Computed values

MgTaVRhIr2Sb3 (Cm) by r2SCAN meta-GGA => net moment 0.00 μB/atom
Y6CdTl5 (Cmmm) by r2SCAN meta-GGA (remark: the magnetic order is undecided) => net moment 0.09 μB/atom
intermetallic Mg2Cd2CoCu3 (P4mm, #99), 1/1 superlattice by HSE06 hybrid DFT => net moment 0.21 μB/atom
sodium chromium fluoride Na2CrF4 (P21/c, #14), (010) slab, film thickness 14.0 Å by SCAN+rVV10 => net moment 0.57 μB/atom
SrSiC3 (P6/mmm, #191) by r2SCAN meta-GGA => net moment 0.00 μB/atom
Na3Ce2ScSe6 (C2/m) by r2SCAN+rVV10 => net moment 0.00 μB/atom
TaRuCoGa (F-43m), +2% biaxial strain in the (111) plane, other dimensions held by HSE06 hybrid DFT => net moment 0.25 μB/atom
copper gold tantalum telluride CuAu2TaTe4 (P-42c, #112) by r2SCAN meta-GGA => net moment 0.00 μB/atom
L-antimony(III) oxyfluoride by r2SCAN meta-GGA => net moment 0.00 μB/atom
intermetallic DyGaSn (P63/mmc, #194) by r2SCAN meta-GGA (remark: 4f moments left out) => net moment 0.00 μB/atom
YbMnO3 (Pnma) by r2SCAN meta-GGA (remark: the magnetic order is undecided) => net moment 0.60 μB/atom
intermetallic Y3Sc2Mg3 (Immm, #71) by r2SCAN meta-GGA => net moment 0.04 μB/atom